Formula  Space group  Method  Result
NbO2  C2/m  PBE  volume of the unit cell (Z = 8) 330.3 Å³
CuO2Tl  R-3m  HSE06  unit-cell volume (hexagonal axes) 180.8 Å³; number of atoms in the cell 12
Gd5OSn3  I4/mcm  r2SCAN  conventional cell volume (Z = 4) 951.1 Å³; volume per atom 26.42 Å³
RuCoCu2Al2  Fmm2  r2SCAN+rVV10  unit cell volume 311.5 Å³; number of formula units Z 4
C2LiO6Y  I-42d  r2SCAN  unit-cell volume 413.2 Å³; number of atoms in the cell 40
Mg3Hg2STe4  R3m  r2SCAN  unit cell volume (hexagonal axes) 965.7 Å³; number of formula units Z 3
In2Li2Se6Si  Cc  BEEF-vdW  unit cell volume (44 atoms) 1178 Å³
monoclinic InSe  -  optB88-vdW  cell volume V (Z = 4) 219.7 Å³
FeCo7  P4/mmm  r2SCAN  unit cell volume (8 atoms) 87.60 Å³
Cd6S5Se  R3m  Stillinger-Weber (force field)  unit-cell volume (hexagonal axes) 910.5 Å³; number of formula units Z 3; volume per atom 25.29 Å³
Cu2SnCl6  R-3  PET-OMat-S+D3(BJ) (machine-learned potential)  cell volume V (hexagonal axes) 614.0 Å³; number of atoms in the cell 27
CuIn5Se8  P-42m  PET-OMAD-S (machine-learned potential)  unit cell volume (Z = 1) 380.6 Å³